DFT results

| Formula | Space group | Case | Method | Remark | Result | experiment |
|---|---|---|---|---|---|---|
| Tl2TcFCl5 | I4mm | - | DFT-PBEsol | - | calculated band gap 0.00 eV | - |
| Rh2NiGe | Fmmm | - | r2SCAN + SOC | - | mL(Ni) with spins along the c direction 0.050 μB | - |
| Rh2Au3Zn4 | P-3m1 | - | DFT-r2SCAN | - | DOS(EF) (with SOC) 0.24 per eV per atom | - |
| CsScP2Se3S4 | C2 | - | r2SCAN+rVV10 | - | me* 0.69 mₑ | - |
| YGaF6 | Fm-3m | - | PET-MAD-S 1.6+D3(BJ) (machine-learned potential) | - | lowest optical phonon frequency at Γ (imaginary shown as negative) -49.03 cm^-1 | - |
| NaLi2GaI4 | I4/mmm | - | PET-OMat-S (machine-learned potential) | - | E_f -1.07 eV per atom | - |
| Tb3Rh4Ge13 | Pm-3n | - | DFT-r2SCAN | - | DOS at the Fermi level 0.27 per eV per atom | - |
| MoTeSe | P6_3mc | - | HSE06 with spin-orbit coupling where it matters, over all directions | - | me* 0.53 mₑ | - |
| Pd2ZrO6 | P-31m | - | r2SCAN shifted to the HSE06 gap | - | ordinary refractive index at 589 nm 2.99; c-axis refractive index at 589 nm 2.85 | - |
| BaTiN2 | P4/nmm | - | DFT (LDA) | - | incompressibility 124 GPa | - |
| SrMg3SiN4 | I4_1/a | single point on the r2SCAN geometry | r2SCAN0 | - | calculated band gap 4.84 eV | optical gap 3.9 eV (tetragonal, UCr4C4-type) |
| SiGe (001)/CuGa2 interface | - | - | r2SCAN with HSE06 band edges | this method failed its lab check | ΦBn 0.89 eV; ΦBp 0.14 eV | - |
| Sr4Cu3Au | Pmm2 | - | DFT-r2SCAN | - | Sr 4d PDOS at EF (states/eV/Sr atom) 0.67; Cu 3d PDOS at EF (states/eV/Cu atom) 0.060; Au 5d PDOS at EF (states/eV/Au atom) 0.049 | - |
| thortveitite (Sc2Si2O7) | C2/m | Co on Sc's site | r2SCAN with HSE06 band edges | - | (0/1+) donor level above the valence band 1.01 eV; (0/1+) donor level below the conduction band 5.38 eV | - |
| Mo2Co3Pt | P-6m2 | - | DFT-PBEsol | - | lowest optical phonon frequency at Γ (imaginary shown as negative) 63.07 cm^-1 | - |
| Cs2Tl3Sb | C2/c | - | DFT-r2SCAN | - | Tl 6s PDOS at EF (states/eV/Tl atom) 0.029; Tl 6p PDOS at EF (states/eV/Tl atom) 0.41; Sb 5s PDOS at EF (states/eV/Sb atom) 0.011; Sb 5p PDOS at EF (states/eV/Sb atom) 0.70 | - |
| BaCuGa | P213 | - | DFT-r2SCAN | - | incompressibility 46 GPa | - |
| BaGaSbO | P63mc | - | DFT-HSE06 | - | calculated Eg (direct) 1.66 eV; calculated electronic band gap Eg with SOC included 1.44 eV | - |
| CsCaBiO3 | P2_1/m | - | r2SCAN+rVV10 shifted to the HSE06 gap | - | long-wavelength refractive index 1.95; electronic contribution to the dielectric constant 3.79; refractive index at a wavelength of 589 nm 2.02; Δn (long-wavelength limit) 0.181; birefringence Δn at 589 nm 0.236; constringence 17 | - |
| TiNbPt2 | P4/mmm | - | DFT-r2SCAN | - | logarithmic volume derivative of the magnetic moment 0.85; bulk modulus of elasticity 228 GPa | - |
| PbFe2O4 | P1 | - | DFT-HSE06 | - | net spin moment 0.00 μB/atom | - |
| SrSiSO6 | P312 | - | DFT-PBEsol | doubtful | direction-averaged hole mass mh (harmonic mean) 4.652 mₑ | - |
| W2Fe3As | P63/mmc | spins 120° order | DFT-PBEsol | - | net spin moment 0.00 μB/atom | - |
| YGaAl2N4 | C2/m | - | DFT-HSE06 | - | average Y-site bond length (6 nearest neighbors) 2.298 Å | - |